PET-OMat-S+D3(BJ) (machine-learned potential) gives Ta3NbO10 (Cm) a unit-cell volume of 394.0 Å³, a number of atoms in the cell of 28 and a volume per atom of 14.07 Å³.
DFT-r2SCAN predicts that Al3GaO4 (P1, triclinic) has a unit-cell volume of 118.3 Å³ and a number of formula units Z of 1.
DFT-PBEsol gives cubic CsPbBr3 a unit-cell volume of 203.6 Å³, a number of formula units Z of 1 and a volume per atom of 40.72 Å³.
r2SCAN+rVV10 gives LaTh2As3 (C2/m, monoclinic) a unit-cell volume of 662.6 Å³ and a number of atoms in the cell of 24.
PBE+D3(BJ) predicts that Al2SeS (R3m, rhombohedral) has a unit-cell volume (hexagonal axes) of 275.5 Å³ and a number of formula units Z of 3.
DFT-PBEsol gives Pb2TeS (R-3m, rhombohedral) a unit-cell volume (hexagonal axes, 12 atoms) of 350.8 Å³ and a volume per atom of 29.23 Å³.
DFT-r2SCAN gives Cd3Zn2S4Te (R3m, rhombohedral) a unit-cell volume (hexagonal axes, 30 atoms) of 743.4 Å³.
DFT (LDA) gives Zr5Hg (P4/mmm, tetragonal) a unit-cell volume of 127.2 Å³, a number of formula units Z of 1 and a volume per atom of 21.21 Å³.
PET-OMat-S (machine-learned potential) predicts that NbPd2 (Immm, orthorhombic) has a unit-cell volume (Z = 2) of 95.92 Å³ and a volume per atom of 15.99 Å³.
DFT-PBE predicts that Dy17La2Cr4 (I-42m, tetragonal) has a unit-cell volume (Z = 2) of 1363 Å³.
EAM (force field) gives PdAg (Fddd, orthorhombic) a unit-cell volume of 250.8 Å³ and a number of atoms in the cell of 16.
DFT-PBEsol gives Ti2SO (Imm2, orthorhombic) a unit-cell volume (8 atoms) of 96.91 Å³ and a volume per atom of 12.11 Å³.
SevenNet-0 (machine-learned potential) gives LiLaTiNbO6 (F-43m, cubic) a unit-cell volume (Z = 4) of 500.9 Å³ and a volume per atom of 12.52 Å³.
r2SCAN+rVV10 gives Zn2PdCl8 (C2/m, monoclinic) a unit-cell volume of 527.8 Å³, a number of atoms in the cell of 22 and a volume per atom of 23.99 Å³.
r2SCAN+rVV10 gives FrICl6 (R-3m, rhombohedral) a unit-cell volume (hexagonal axes, Z = 3) of 762.7 Å³ and a volume per atom of 31.78 Å³.
r2SCAN+U gives Cu24Fe2O15 (C2) a unit-cell volume (Z = 2) of 1084 Å³ and a volume per atom of 13.22 Å³.